DFT results

trigonal ZrTi3Sb2As2 in P3m1 by r²SCAN → mean ε2 over 800–2500 nm (interband only, no Drude term) 33
tetragonal Sr2CaRh4As3 in P-4m2 by r²SCAN → mean ε2 over 800–2500 nm (interband only, no Drude term) 28
orthorhombic triiron nitride in C222_1 by r²SCAN → mean ε2 over 800–2500 nm (interband only, no Drude term) 37
orthorhombic NbNi2TeSe in Pnma by r²SCAN+rVV10 → mean ε2 over 800–2500 nm (interband only, no Drude term) 19